Calculated properties

With r2SCAN+rVV10, we obtain for MgGa2Te4 (space group #166) (calculated at 600 K) a median mean free path of heat-carrying phonons of 14 nm, a thermal-conductivity-weighted median phonon group velocity of 1.7 km/s and a median lifetime of the phonons responsible for heat conduction of 7.2 ps.
Calculations on buetschliite (K2Ca(CO3)2) with r2SCAN shifted to the HSE06 gap yield a lowest photon energy with direct absorption coefficient α_dir ≥ 1 μm⁻¹ of 7.89 eV, a calculated onset–gap separation (E_onset − E_gap) of 1.54 eV, a lowest photon energy with direct absorption coefficient α_dir ≥ 10 μm⁻¹ of 8.20 eV, an α at 589 nm (direct transitions only) of 0.00 per μm and a theoretical maximum power conversion efficiency of a 0.5 μm thick solar cell from direct absorption of 0.0 %.
Calculations on a neutral As interstitial in La8AsTe4S3 (space group #166) (32-atom simulation cell, with respect to the elemental phases) with rev-vdW-DF2 (remark: doubtful: it includes the strain energy of another functional's geometry) yield a defect formation energy of 2.37 eV.
With r2SCAN meta-GGA, we obtain for D023 Cu3Zn (space group I4/mmm) an imaginary dielectric function ε_2 (interband only) at 3 eV of 7.1 and an imaginary dielectric function ε_2 (interband only) at 5 eV of 6.0.
With r2SCAN+rVV10 shifted to the HSE06 gap, we obtain for ordered Rb1.5K0.5O (space group #12) a refractive index extrapolated to infinite wavelength of 1.77, an ε_∞ of 3.13, an optical constant n at 589 nm of 1.84, a long-wavelength birefringence of 0.008, an optical anisotropy Δn (589 nm) of 0.010 and a reciprocal dispersive power of 14.
With r2SCAN meta-GGA, we obtain for ordered Ta2.5Nb0.5Mo2 (space group #123) a 5d-projected electron count per Ta site in the occupied bands of 3.9, a normalized first moment of the occupied Ta 5d projected density of states about E_F of -1.96 eV, a 4d-projected electron count per Nb site in the occupied bands of 4.3, a normalized first moment of the occupied Nb 4d projected density of states about E_F of -1.72 eV, a 4d-projected electron count per Mo site in the occupied bands of 5.3 and a normalized first moment of the occupied Mo 4d projected density of states about E_F of -1.96 eV.
Calculations on SrPtRhO6 (space group #149) with r2SCAN meta-GGA yield a ΔE to next VB (same spin) of 0.18 eV.
Calculations on NiRuIr4 (space group #47) with r2SCAN meta-GGA yield a Fermi-level DOS projected onto Ni 3d orbitals (per eV per Ni atom) of 1.07, a Fermi-level DOS projected onto Ru 4d orbitals (per eV per Ru atom) of 0.97 and a Fermi-level DOS projected onto Ir 5d orbitals (per eV per Ir atom) of 0.89.
Calculations on Ti2Rh (space group #63) with r2SCAN meta-GGA yield a position of the reflectivity dip of 450 nm and a reflectance at the local minimum of the reflection spectrum of 48 %.
Calculations on ordered AlP0.4As0.2Sb0.4 (space group #160) with r2SCAN meta-GGA yield an electron effective mass of 0.36 mₑ.
Calculations on LaSn3 (space group P63/mmc) with r2SCAN meta-GGA yield a Fermi-level DOS projected onto La 5d orbitals (per eV per La atom) of 0.64, a Fermi-level DOS projected onto La 4f orbitals (per eV per La atom) of 0.18, a Fermi-level DOS projected onto Sn 5s orbitals (per eV per Sn atom) of 0.059 and a Fermi-level DOS projected onto Sn 5p orbitals (per eV per Sn atom) of 0.36.
With r2SCAN meta-GGA, we obtain for V13Fe3 (space group #38) an average volume of vanadium atoms by Bader partitioning of 12.0 Å3 and an average volume of iron atoms by Bader partitioning of 15.6 Å3.
With r2SCAN0, we obtain for ordered Ba0.5Ca2.5SiO (space group #44) a calculated E_g of 1.15 eV.
With r2SCAN meta-GGA, we obtain for CsLiCdF4 (space group P21/m) an atomic volume of 16.4 Å³ per atom.
With PET-OMat-S+D3(BJ) (machine-learned potential), we obtain for Cs6TeSe5 (space group P31m) a B_0 of 13 GPa.
With r2SCAN+U and HSE06, we obtain for MnIn3O6 (space group R-3) a maximum polar LO phonon wavenumber of 663 1/cm.
With r2SCAN with spin–orbit coupling, we obtain for p-type transport in tetragonal double perovskite barium yttrium tantalate a 900 K Seebeck coefficient when doped to 1e+18 carriers per cubic centimeter of 871 μV/K, a 900 K Seebeck coefficient when doped to 1e+19 carriers per cubic centimeter of 672 μV/K, a 900 K Seebeck coefficient when doped to 1e+20 carriers per cubic centimeter of 474 μV/K and a 900 K Seebeck coefficient when doped to 1e+21 carriers per cubic centimeter of 276 μV/K.
With r2SCAN+rVV10, we obtain for K2TiS3 (space group #15) a V_zz at the K nucleus of 1.66 ×10²¹ V/m², a K quadrupolar asymmetry parameter η_Q of 0.73, an unsigned quadrupole coupling constant (QCC) of K of 2.42 MHz, a highest zero-field quadrupole resonance frequency of the K nuclei of 1.31 MHz, a V_zz at the Ti nucleus of -1.21 ×10²¹ V/m² and a Ti quadrupolar asymmetry parameter η_Q of 0.14.
With r2SCAN meta-GGA, we obtain for MnRh3 (space group #221) (remark: the crystal is unstable) a reaction energy for releasing solid Mn of 0.77 eV per Mn atom.
Calculations on Ti3Rh4Ga (space group #51) with r2SCAN meta-GGA yield a 4p-projected electron count per Ga site in the occupied bands of 2.5 and a normalized first moment of the occupied Ga 4p projected density of states about E_F of -3.92 eV.
Calculations on Sm2B4O9 (space group #2) with HSE06 hybrid DFT (remark: 4f levels left out) yield a calculated direct band gap of 7.28 eV.
Calculations on AgAu2Zn (space group #44) with r2SCAN meta-GGA yield a Drude plasma frequency of 8.35 eV, an rms Fermi velocity ⟨v_F²⟩^(1/2) of 12.7 ×10⁵ m/s, a ρ_0λ product of 9.14 ×10⁻¹⁶ Ω m², a smallest intraband plasma frequency of 7.75 eV, a largest intraband plasma frequency of 9.08 eV and a product of bulk resistivity and mean free path (ρ_0λ) along the optimal axis of 7.79 ×10⁻¹⁶ Ω m².
With r2SCAN meta-GGA, we obtain for Zr2CoNiSb2 (space group #122) a Zr–Co nearest-neighbor distance of 2.62 Å and a Ni–Sb nearest-neighbor distance of 2.64 Å.
With DFT (PBEsol), we obtain for Mg2ZnCoF8 (space group #2) a largest local spin magnetic moment μ_spin of 2.622 Bohr magnetons.
With r2SCAN+rVV10, we obtain for cesium tetrabromocadmate (space group #62) a specific isochoric heat capacity c_v at T = 298 K of 0.246 J/(g K).
With DFT (PBEsol), we obtain for dhcp cobalt a λ_ep (minority spin) of 0.57 and an electron–phonon transport coupling constant λ_tr for minority-spin carriers of 0.60.
With DFT (PBEsol), we obtain for the (11-20) surface of InAl3N2P2 (space group P3m1) (3.5 Å film) a surface electron affinity (EA) of 3.82 eV.
With r2SCAN with HSE06 band edges, we obtain for O on the F site in trigonal potassium hexafluorogermanate a zero-phonon line (ZPL) for hole capture at q = -1 of 4.81 eV, a structural relaxation energy after a defect of charge -1 captures a hole of 1.85 eV, a mean phonon energy ħω for hole capture at q = -1 of 55 meV, a Huang–Rhys factor (lower bound) for hole capture in the -1 charge state of 33.9 and a free-to-bound emission peak (radiative hole capture, initial q = -1) of 2.95 eV.
With r2SCAN+rVV10, we obtain for BaSr2SiO (space group #123) a volume-normalised absorption cross-section of a small spherical particle in water over 400–700 nm of 15 μm²/μm³ and a volume-normalised absorption cross-section of a small spherical particle in water over 700–1350 nm of 5.1 μm²/μm³.
Calculations on TiSi4C5 (space group I-4) (+2.4% biaxial strain in the (001) plane) with DFT (PBEsol) yield a lowest zone-centre optic mode frequency (negative when imaginary) of 284.1 1/cm, a mean electronic dielectric constant ε_∞ of 9.947, a direction-averaged n(0) of 3.154 and a Δn (n_e − n_o) of -0.044.
Calculations on amorphous strontium silicon aluminum oxynitride (Si/(Sr+Si+Al) = 0.35, Al/(Sr+Si+Al) = 0.05, N/(N+O) = 0.16) with a learned potential yield a density of 3.895 g/cm^3, a number density of 63.700 atoms/nm³ and an average coordination number of the cations of 5.599.
With HSE06+D3(BJ), we obtain for HfTiZrS3Se3 (space group #146) a calculated direct band gap of 1.558 eV.